Simulation summary

With r2SCAN, we obtain for InZrTi in P63/mmc a conventional cell volume of 121.8 Å³ and a number of atoms in the cell of 6.
With HSE06, we obtain for TiGaCsO4 in Pna21 a unit cell volume (28 atoms) of 536.8 Å³.
Calculations on Ir2SrO6 in P21/m with PBE yield a unit-cell volume (Z = 2) of 246.4 Å³.
Calculations on Cr2MoO6H in Pmn21 with r2SCAN+U yield a cell volume V of 193.8 Å³ and a number of formula units Z of 2.
Calculations on Mo2TaSi6 in C222 with PET-OMat-S (machine-learned potential) yield a cell volume (18 atoms) of 250.3 Å³ and a volume per atom of 13.90 Å³.
With r2SCAN+rVV10, we obtain for C26H18Cl6FeN10S2 in P-1 a cell volume V of 737.1 Å³, a number of formula units Z of 1 and a volume per atom of 11.70 Å³.
With PET-OMAD-S (machine-learned potential), we obtain for rutile-type SiO2 a conventional cell volume of 47.17 Å³ and a number of formula units Z of 2.
Calculations on cubic HfO2 with MACE-MPA-0 (machine-learned potential) yield a cell volume V of 130.5 Å³, a number of atoms in the cell of 12 and a volume per atom of 10.88 Å³.
With MACE-MPA-0 (machine-learned potential), we obtain for InAgCoSe3 in Cm (remark: not the ground state) a unit cell volume (Z = 2) of 308.4 Å³ and a volume per atom of 25.70 Å³.
Calculations on MoKPO5Cl in P4/nmm with r2SCAN yield a volume of the conventional unit cell (18 atoms) of 306.1 Å³.
Calculations on Ti8TaNb6 in R-3 with r2SCAN yield a unit cell volume (hexagonal axes, 45 atoms) of 802.3 Å³ and a volume per atom of 17.83 Å³.
With HSE06, we obtain for Sc3B2N5 in I-4m2 a volume of the unit cell (Z = 2) of 208.9 Å³.